DFT results

CaAu5 (F-43m) by r²SCAN → volume of the unit cell 473.3 Å³, number of atoms in the cell 24
Zr₂TiCo₃Cu₆ (Fmmm) by BEEF-vdW → cell volume (48 atoms) 650.4 Å³
Sr₂Sb₂O₇ (Cmc2₁) by SevenNet-l3i5 (machine-learned potential) → cell volume 639.0 Å³, number of atoms in the cell 44, volume per atom 14.52 Å³
InGaSb₂ (P3m1) by r2SCAN+D3(BJ) → cell volume 126.2 Å³, number of formula units Z 1
Ra₂HgBr₆ (Fm3̄m) by r2SCAN+rVV10 → conventional cell volume 1167 Å³, number of atoms in the cell 36, volume per atom 32.41 Å³
TaTcIrAl (P42/mmc) by PET-MAD-S 1.6 (machine-learned potential) → unit cell volume (Z = 2) 118.6 Å³
BiNb₂AsS₄ (P3̄m1) by PBE → unit cell volume 166.2 Å³, number of formula units Z 1, volume per atom 20.77 Å³
LiSrBr₃ (Cmcm) by r2SCAN+rVV10 → unit cell volume (20 atoms) 525.2 Å³
CuBiO₂ (P3m1) by PBE → unit cell volume 66.96 Å³, number of atoms in the cell 4
TiCoNi2Al2 (Amm2) by MACE-MPA-0 (machine-learned potential) → cell volume (Z = 2) 149.2 Å³
CdZnSSe (R3m) by PBE → unit-cell volume (hexagonal axes, 12 atoms) 296.0 Å³
Pb₄(BO₃)₂(SO₄) (P2₁/c) by PBE+D3 → volume of the unit cell (68 atoms) 1013 Å³
Ba₂Cu₃VS₆ (C2/c) by HSEsol → unit-cell volume (Z = 4) 1014 Å³
BaSrLa₂V₂O₈ (Amm2) by PBEsol → unit cell volume 376.4 Å³, number of formula units Z 2
Hf₃Ta₃Si₄ (Amm2) by PET-OMat-S (machine-learned potential) → volume of the unit cell 337.7 Å³, number of formula units Z 2
Ti₄Be₂C₅ (P3̄m1) by r²SCAN → unit-cell volume 101.4 Å³, number of formula units Z 1